Q: What does r²SCAN give for MgAgAl2 [Cmcm]?
A: The density of states at the Fermi energy is 0.28 per eV per atom.

Task: estimate the r²SCAN result for TaCrPd6 [P4/mmm].
Answer: density of states at the Fermi energy 0.39 per eV per atom

Q: What does r²SCAN give for ordered Mg0.5Zn0.5Cu2Ga [P4/mmm]?
A: The density of states at the Fermi energy is 0.19 per eV per atom.

Q: What does r²SCAN give for MoNiIr2 [Pmmn]?
A: The density of states at the Fermi energy is 0.67 per eV per atom.

Task: estimate the r²SCAN result for full-Heusler Ru2TaAl.
Answer: density of states at the Fermi energy 0.010 per eV per atom

Task: estimate the r²SCAN result for La3Cu4Si4 [Immm].
Answer: density of states at the Fermi energy 0.39 per eV per atom

Q: What does r²SCAN+rVV10 give for Ba2MgPd2Al [Ibam]?
A: The density of states at the Fermi energy is 0.67 per eV per atom.

Task: estimate the r²SCAN result for MgCrPt6 [P4/mmm].
Answer: density of states at the Fermi energy 1.15 per eV per atom

Q: What does r²SCAN give for NiPd4 [I4/mmm]?
A: The density of states at the Fermi energy is 0.95 per eV per atom.

Task: estimate the r²SCAN result for Zr2Zn3 [Cmcm].
Answer: density of states at the Fermi energy 0.69 per eV per atom

Q: What does r²SCAN give for BaRuZn2In [P4/mmm]?
A: The density of states at the Fermi energy is 0.37 per eV per atom.

Task: estimate the r²SCAN result for Mg2Pd5Bi [I4/mmm].
Answer: density of states at the Fermi energy 0.36 per eV per atom

Q: What does r²SCAN give for SmMgGa [P-62m]?
A: The density of states at the Fermi energy is 0.11 per eV per atom.

Q: What does r²SCAN give for ZrNiSiP [P4/nmm]?
A: The density of states at the Fermi energy is 0.67 per eV per atom.

Q: What does r²SCAN give for SrRhPt [Imma]?
A: The density of states at the Fermi energy is 0.50 per eV per atom.

Q: What does r²SCAN give for LaZn4Ge3 [P4/mmm]?
A: The density of states at the Fermi energy is 0.22 per eV per atom.

Task: estimate the r²SCAN result for MgPd5As2 [C2/m].
Answer: density of states at the Fermi energy 0.39 per eV per atom

Q: What does r²SCAN give for Zr6MnSe2 [P-62m]?
A: The density of states at the Fermi energy is 0.63 per eV per atom.

Task: estimate the r²SCAN result for HfAgB [Cmcm].
Answer: density of states at the Fermi energy 0.26 per eV per atom

Q: What does r²SCAN give for Ca2Pd3Pt [R-3m]?
A: The density of states at the Fermi energy is 0.58 per eV per atom.

Q: What does r²SCAN+rVV10 give for titanium tritelluride (TiTe3) [P2_1/m]?
A: The density of states at the Fermi energy is 0.34 per eV per atom.

Task: estimate the r²SCAN result for Y2NiRh3 [R-3m].
Answer: density of states at the Fermi energy 0.65 per eV per atom

Q: What does r²SCAN give for LaRuSn3 [Pm-3n]?
A: The density of states at the Fermi energy is 0.54 per eV per atom.

Q: What does r²SCAN give for Ti4Cu2N [Fd-3m]?
A: The density of states at the Fermi energy is 0.55 per eV per atom.